Simulation summary

With HSE06 hybrid DFT, we obtain for CuZnP2O7 [C2/c, No. 15] a volume of the unit cell (Z = 4) of 481.9 Å³.